First-principles data

Compound; Functional; Remark; Result; lab value
Ag(001) on BN(110) (zinc blende structure); r2SCAN+rVV10; this method failed its lab check; "work of separation 0.62 J/m²; work of adhesion (at most twice the metal's surface energy) 0.62 J/m²; contact angle 121 degrees"; Ag on BN (cubic): work of adhesion 0.18 J/m² (polycrystal, liquid metal, high pressure high temperature contact, from solidified droplets, wetting angle)
P42/nmc HfO2(101) on R3m Sb2TeSe2(0001); r2SCAN+rVV10; -; "work of separation 0.32 J/m²; shortest distance across 3.25 Å"; -
Fm-3m InTe(111) on Fm-3m CdF2(110), fit 3; r2SCAN+rVV10; this method failed a lab check: work of separation; work of separation 0.743 J/m²; -
CuAl (11-2) (C2/m) on a FeB (110) (Pnma) substrate; r2SCAN+rVV10; -; "work of separation 3.30 J/m²; shortest distance across 2.06 Å; contact potential -0.40 eV"; -